Calculated properties

Compound, Symmetry, Case, Theory, Remark, Result
Bi2MgSe4, R-3m, "F on Se's site, site 6c at 0 0 0.3", r2SCAN+rVV10 with HSE06 band edges, further charges may be stable, (+1/-1) transition level above the valence band 0.88 eV; (+1/-1) transition level below the conduction band 0.32 eV
β-Ga2O3, C2/m, "point defect F_O, 4i position, fractional coordinates 0.16, 0, 0.61", DD-RSH-CAM, -, (+1/0) donor level above the valence band 5.70 eV; (+1/0) donor level below the conduction band 0.03 eV
AlGaCu2Se2S2, C2, point defect Si_Al, r2SCAN with HSE06 band edges, further charges may be stable, (+1/-1) transition level above the valence band 2.01 eV; (+1/-1) transition level below the conduction band 0.16 eV
CaP4O11, Cmce, "point defect F_O, on the 8f position with (x, y, z) = (0, 0.13, 0.4)", r2SCAN with HSE06 band edges, -, (+1/-1) transition level above the valence band 4.24 eV; (+1/-1) transition level below the conduction band 3.17 eV
Be5Te3Se2, I-4m2, "Li on Be's site, site 2a at 0 0 0", r2SCAN with HSE06 band edges, -, (0/-1) acceptor level above the valence band 0.11 eV; (0/-1) acceptor level below the conduction band 2.55 eV
cassiterite (SnO2), -, Zn_Sn–Al_Sn, PBE0, -, (-2/-3) triple acceptor level above the valence band 2.56 eV
As2Se3, C2/m, point defect As_i, r2SCAN+rVV10 with HSE06 band edges, further charges may be stable, (+3/+1) transition level above the valence band 0.81 eV; (+3/+1) transition level below the conduction band 0.24 eV
DyRbO2, R-3m, point defect Cl_O, r2SCAN with HSE06 band edges, further charges may be stable; 4f levels left out, (+1/0) donor level above the valence band 5.04 eV; (+1/0) donor level below the conduction band 0.04 eV
V2HfO7, Pa-3, point defect O_i, r2SCAN with HSE06 band edges, -, (+2/+1) double donor level above the valence band 0.38 eV; (+2/+1) double donor level below the conduction band 3.76 eV; (+1/0) donor level above the valence band 1.55 eV; (+1/0) donor level below the conduction band 2.59 eV; (0/-2) transition level above the valence band 2.47 eV; (0/-2) transition level below the conduction band 1.67 eV
SnBaF6, R-3, point defect H_i, DFT-HSE06, -, (+1/-1) transition level above the valence band 6.21 eV; (+1/-1) transition level below the conduction band 1.64 eV
ScY2N3, P-3m1, point defect H_i, DFT-HSE06, -, (+1/0) donor level above the valence band 0.99 eV; (+1/0) donor level below the conduction band 0.00 eV
orthorhombic SnCaO3, -, "point defect Cl_O, Wyckoff site 4c, atomic coordinates 0.46, 0.25, 0.6", r2SCAN with HSE06 band edges, further charges may be stable, (+1/0) donor level above the valence band 4.16 eV; (+1/0) donor level below the conduction band 0.02 eV
ordered Mg0.5Cd0.5O, R3m, point defect Li_Mg, r2SCAN with HSE06 band edges, further charges may be stable, (0/-1) acceptor level above the valence band 0.78 eV; (0/-1) acceptor level below the conduction band 1.40 eV
BaSiN2, Cmce, "point defect O_N, on the 8f position with (x, y, z) = (0, 0.1, 0.42)", DFT-HSE06, -, (+1/-1) transition level above the valence band 3.15 eV; (+1/-1) transition level below the conduction band 0.97 eV
In2Mg2Se5, P-3m1, point defect Se_In, r2SCAN+rVV10 with HSE06 band edges, -, (0/-1) acceptor level above the valence band 0.89 eV; (0/-1) acceptor level below the conduction band 0.55 eV
LiBaAs, P-6m2, C on As's site, DFT-HSE06, -, (+3/+2) triple donor level above the valence band 0.15 eV; (+3/+2) triple donor level below the conduction band 1.07 eV; (+2/+1) double donor level above the valence band 0.34 eV; (+2/+1) double donor level below the conduction band 0.88 eV; (+1/0) donor level above the valence band 0.46 eV; (+1/0) donor level below the conduction band 0.77 eV
beta-Si3N4, -, O_i–Mg_Si, DFT-HSE06, the host may rearrange around Mg_Si–O_i(-4); Mg_Si–O_i(-4) may not be converged; Mg_Si–O_i can rearrange into a lower defect, (-2/-4) transition level above the valence band 3.49 eV; (-2/-4) transition level below the conduction band 2.29 eV
Ba2GeO4, P21/c, point defect O_i, DD-RSH-CAM, -, (-1/-2) double acceptor level above the valence band 3.93 eV; (-1/-2) double acceptor level below the conduction band 3.63 eV
C18H18Br2N2, P21/c, point defect O_N, DFT-HSE06, -, (+1/0) donor level above the valence band 1.59 eV; (+1/0) donor level below the conduction band 2.56 eV
N-Nb2O5, -, "point defect V_O, 4i position, fractional coordinates 0.3, 0, 0.78", DD-RSH-CAM, "further charges may be stable; By its imaginary polar vibration the perfect crystal would distort at 0 K, and these numbers are for the undistorted form", (+2/+1) double donor level above the valence band 3.01 eV; (+2/+1) double donor level below the conduction band 1.16 eV
monoclinic Cu2GeS3, Cc, Sb on Ge's site, DD-RSH-CAM, further charges may be stable, (0/-1) acceptor level above the valence band 0.79 eV; (0/-1) acceptor level below the conduction band 0.70 eV
GaN, -, N_i–N_i, DFT-HSE06, -, (+2/+1) double donor level above the valence band 1.79 eV; (+2/+1) double donor level below the conduction band 1.41 eV; (+1/0) donor level above the valence band 2.31 eV; (+1/0) donor level below the conduction band 0.88 eV
hexagonal Al4SiC4, -, point defect V_Si, DFT-HSE06, -, (+2/+1) double donor level above the valence band 1.04 eV; (+2/+1) double donor level below the conduction band 0.89 eV
chalcopyrite Ga0.5Al0.5N, -, point defect C_N, r2SCAN with HSE06 band edges, -, (0/-1) acceptor level above the valence band 1.51 eV; (0/-1) acceptor level below the conduction band 2.72 eV